DFT results

formula; symmetry; method; result
orthorhombic Sr₃GeH₂; No. 63; DFT-PBEsol; conventional cell volume (Z = 4) 591.0 Å³
tetragonal Ti₃RuAl₂; No. 123; SevenNet-0 (machine-learned potential); "conventional cell volume 94.58 Å³; number of formula units Z 1"
orthorhombic Hf(CN₂)₂; No. 60; DFT-HSE06; "conventional cell volume 462.0 Å³; number of formula units Z 4"
vacancy-ordered double perovskite Cs₂HfI₆; -; DFT-PBEsol; "conventional cell volume 1529 Å³; number of formula units Z 4; volume per atom 42.49 Å³"